* GaAl5Sb6 in P-4m2: SCAN+rVV10 unit cell volume 349.4 Å³, number of formula units Z 1
* SnPbSi4Ge6 in Cm: GFN1-xTB (tight binding) conventional cell volume 601.0 Å³, number of atoms in the cell 24, volume per atom 25.04 Å³
* Sr4V2O9 in P-3c1: r2SCAN meta-GGA cell volume V 425.1 Å³, number of atoms in the cell 30
* Hf4NbZn5 in P4/mmm: r2SCAN meta-GGA volume of the unit cell 173.2 Å³, number of formula units Z 1, volume per atom 17.32 Å³
* Cs5U2S4ICl8 in Immm: r2SCAN+rVV10 cell volume (40 atoms) 1341 Å³, volume per atom 33.53 Å³
* MgSnZn4O6 in P3m1: DFT (PBE) conventional cell volume 159.9 Å³, number of formula units Z 1
* CsRb2HTe in P4/mmm: r2SCAN+rVV10 volume of the unit cell 180.7 Å³, number of formula units Z 1, volume per atom 36.14 Å³
* Ba2TaSnO6 in P4/mmm: r2SCAN meta-GGA volume of the conventional unit cell (10 atoms) 145.2 Å³
* Rb3TaTe3Se in R3m: r2SCAN+rVV10 conventional cell volume (hexagonal axes) 972.2 Å³, number of formula units Z 3
* 3C-BaRuO3: HSE06 hybrid DFT (remark: doubtful) conventional cell volume (Z = 1) 63.51 Å³
* K2Ge4Se9 in P1: r2SCAN meta-GGA unit cell volume 435.3 Å³, number of formula units Z 1
* Tl2PtTiSe4 in I4/mcm: r2SCAN+rVV10 conventional cell volume (32 atoms) 823.0 Å³